First-principles data

According to r²SCAN, hexagonal Al1 Pt3 Y2 (P6_3/mmc, hexagonal) has a CIE L* of 77, an a* (CIELAB colour) of 3, a CIELAB b* of 2 and a C* (CIELAB color) of 4.
At the r²SCAN + SOC level, NaLa(SeO4)2 (P-1) shows a valence-band spin splitting of 0.00 meV, a spin-splitting parameter α of the valence band of 0.00 eV Å, a conduction-electron spin splitting of 0.00 meV and a linear spin-splitting coefficient of the conduction band of 0.00 eV Å.
According to r²SCAN, Al(SO4)F (C2/c) (at 600 K) has a heat-carrier mean free path (median) of 2.9 nm, a median phonon group velocity (heat-carrying modes) of 3.6 km/s and a κ-weighted median phonon relaxation time of 0.97 ps.
At the r²SCAN level, orthorhombic Ba2 N1 O3 U1 (Immm, orthorhombic) shows a shortest U–N bond length of 2.16 angstrom, a shortest U–O bond length of 2.19 angstrom and a shortest Ba–O bond length of 2.60 angstrom.
At the r²SCAN level, Pd10SeS7 (P1) (+1% uniaxial strain along [010]) shows a density of states within about 0.4 eV of the Fermi energy of 0.420 states/eV per atom, an E_strained − E_unstrained of 0.478 meV atom⁻¹ and a uniaxial stress (tension positive) of 0.901 GPa.
At the MS1 level, Pt2GaSi (P21/m) (remark: doubtful: it includes the strain energy of another functional's geometry) shows a ΔHf of -0.72 eV atom⁻¹.
According to r²SCAN, monoclinic As1 Cs2 F8 (C2/m, monoclinic) has a shortest As–F bond length of 1.73 angstrom, a nearest-neighbour spacing d(F–F) of 1.97 angstrom and a shortest Cs–F bond length of 2.92 angstrom.
At the r²SCAN level, tetragonal Cs5 Hg19 (I4/m, tetragonal) shows a volume-specific absorption cross-section σ_abs/V of a small sphere in H₂O (400–700 nm) of 16 μm²/μm³ and a volume-specific absorption cross-section σ_abs/V of a small sphere in H₂O (700–1350 nm) of 9.4 μm²/μm³.